First-principles data

Task: estimate the r²SCAN+rVV10 result for HfMo2O8 in P-31c.
Answer: computed least direct gap with spin-orbit coupling 3.64 eV

Task: estimate the DFT (r2SCAN) result for LaYNi2Al4 in Amm2.
Answer: reflectance (450 nm) 50 %, reflectance (550 nm) 54 %, reflectance (633 nm) 56 % and reflectance (650 nm) 56 %

Task: estimate the hybrid DFT (HSE06) result for electrons in Cs2KSmCl6 in Fm-3m.
Answer: Seebeck coefficient at 600 K (doping 1e+18 per cm³) -744 μV/K, Seebeck coefficient at 600 K (doping 1e+19 per cm³) -546 μV/K, Seebeck coefficient at 600 K (doping 1e+20 per cm³) -349 μV/K and Seebeck coefficient at 600 K (doping 1e+21 per cm³) -162 μV/K

Q: What does DFT (r2SCAN) give for monoclinic Y2Sc4C3Bi3 in C2/c, monoclinic?
A: The resistivity times mean free path along worst axis is 203 ×10⁻¹⁶ Ω m².

Task: estimate the r²SCAN+rVV10 result for triclinic C12H14I6N2 in P-1, triclinic.
Answer: energy above hull 155 meV/atom, cohesive energy 4.31 eV/atom, density 3.06 g/cm³ and formation energy with spin-orbit coupling -0.082 eV/atom

Task: estimate the DFT (r2SCAN) result for Ba2Ag5GaAl4 in Amm2.
Answer: volume 22.1 Å³ per atom

Task: estimate the r²SCAN with spin–orbit coupling result for C15H10MnO7 in C2/c.
Answer: magnetic anisotropy constant 0.012 MJ/m³ and magnetic anisotropy energy 0.025 meV per magnetic atom

Task: estimate the DFT (r2SCAN) result for rhombohedral Sr2Pd2Au15 in R-3m, rhombohedral.
Answer: mean Bader charge (Sr) 1.51 e, mean Bader charge (Pd) -0.04 e and mean Bader charge (Au) -0.20 e

Task: estimate the r²SCAN+U result for orthorhombic MnO(OH) in Pnma, orthorhombic (at 600 K).
Answer: cubic forces at classical thermal displacements percent of harmonic 24, four phonon percent of heat carrying phonons scattering 17 and tunnelling percent of conductivity 5

Q: What does DFT (r2SCAN) give for VW2Mo in Immm?
A: The elastic constant (C44) is 154 GPa, the elastic constant (C55) is 105 GPa and the elastic constant (C66) is 110 GPa.

Task: estimate the DFT (r2SCAN) result for Sc2MgRh in Immm.
Answer: interband ε2 (3 eV) 14 and interband ε2 (5 eV) 7.0

Q: What does DFT (r2SCAN) give for Mg4GaAl in Amm2?
A: The shear modulus is 26.2 GPa, the Young's modulus is 66.9 GPa, the Poisson ratio is 0.28, the density is 2.70 g/cm³, the hydrostatic bulk modulus is 49.6 GPa and the universal anisotropy index is 0.03.

Task: estimate the DFT (r2SCAN) result for C15 Laves phase CeIr2.
Answer: density 15.97 g/cm³, energy above competing phases -96 meV/atom and cohesive energy 6.90 eV/atom

Task: estimate the DFT (r2SCAN) result for Sr5Ta4O15 in P-3c1.
Answer: depth of the self-trapped electron's level 0.67 eV, electron self-trapping energy 0.26 eV and self-trapping energy of an electron on a metal or metalloid 0.26 eV

Q: What does DFT (r2SCAN) give for orthorhombic LaTaPt2Sn2 in Pmn2_1, orthorhombic?
A: The mean Bader charge (La) is 1.53 e, the mean Bader charge (Ta) is 1.55 e, the mean Bader charge (Pt) is -1.67 e and the mean Bader charge (Sn) is 0.13 e.

Q: What does hybrid DFT (HSE06) give for Tl3Pu2TiTe6 in C2/m?
A: The computed least direct gap is 1.07 eV.